Calculated properties

Co5CuP in P4/mmm was studied in SevenNet-l3i5 (machine-learned potential), where its formation energy equals -0.1 eV/atom. Within DFT-r2SCAN, BaMg3Ag2 in C2/m is found to have an interband ε2 (0.5 eV) of 120, an interband ε2 (0.75 eV) of 60, an interband ε2 (1 eV) of 34, an interband ε2 (1.25 eV) of 24, an interband ε2 (1.5 eV) of 17 and an interband ε2 (2 eV) of 8.9. Within DFT-r2SCAN, a neutral Ba monovacancy in rocksalt barium monoxide in Fm-3m (Ba-rich chemical potentials) is found to have a formation energy of 6.9 eV. monoclinic HgSnGePAs in Pm was studied in DFT-HSE06 (remark: doubtful), where its calculated smallest direct gap equals 1.046 eV. tetragonal BaCu9Ge4 (barium copper germanide) in I4/mcm was studied in DFT-r2SCAN, where its bulk modulus equals 114 GPa. The (010) surface of Sr2AgAl in P21/m (7.0 Å film) was studied in vdW-DF3-opt2 (remark: doubtful: it includes the strain energy of another functional's geometry), where its surface energy equals 0.7 J/m2. Within r2SCAN+rVV10, monoclinic MnIn2Se2S2 in C2 is found to have a mean electron effective mass of 0.27 m_e. Within r2SCAN+rVV10, rhombohedral ordered Rb0.5Na0.5HgI3 in R3 is found to have an electrons per atom (filled shells, Rb 4p) of 6.0, a band centre from the valence band top (filled shells, Rb 4p) of -9.70 eV, an electrons per atom (filled shells, Hg 5d) of 10, a band centre from the valence band top (filled shells, Hg 5d) of -5.96 eV, an electrons per atom (filled shells, I 5p) of 5.5 and a band centre from the valence band top (filled shells, I 5p) of -1.05 eV. Within DFT-r2SCAN, rocksalt indium(II) selenide (+1% [001] uniaxial strain) is found to have a lowest optical phonon at the zone centre (negative if imaginary) of 76.20 cm⁻¹. Within DFT-r2SCAN, CsRbZnSn in P21/m is found to have a mean Bader basin volume (Cs) of 44.2 Å³, a mean Bader basin volume (Rb) of 33.5 Å³, a mean Bader basin volume (Zn) of 31.3 Å³ and a mean Bader basin volume (Sn) of 57.4 Å³. Within DFT-r2SCAN, rhombohedral Ba4La2Ti3Nb2O18 in R-3m is found to have a quadrupole coupling size (Nb) of 72.8 MHz and a highest NQR line (Nb) of 12.1 MHz. Within DFT-r2SCAN, monoclinic Ni-Rh-Pd compound NiRhPd4 in C2/m is found to have a site moments (Ni) of 1.21 μB and a site moments (Rh) of 1.04 μB. Within GAM, chalcopyrite silver indium diselenide (-3% [110] uniaxial strain) is found to have a calculated smallest direct gap of 0.226 eV. Experiment gives unstrained AgInSe2 (chalcopyrite, I-42d) a band gap of 1.24 eV (300 K). Within DFT-r2SCAN, Zr3Pd2PtIn3 in P-62m is found to have an absorption of a small sphere in water (400 to 700 nm) of 13 μm²/μm³ and an absorption of a small sphere in water (700 to 1350 nm) of 3.4 μm²/μm³. Within DFT-r2SCAN, tetragonal Ce2MgSi2 (cerium magnesium silicide) in P4/mbm is found to have a states at the Fermi level of 0.64 per eV per atom. SiO2 in I-43m was studied in DFT-r2SCAN, where its highest polar longitudinal frequency equals 1230 cm-1.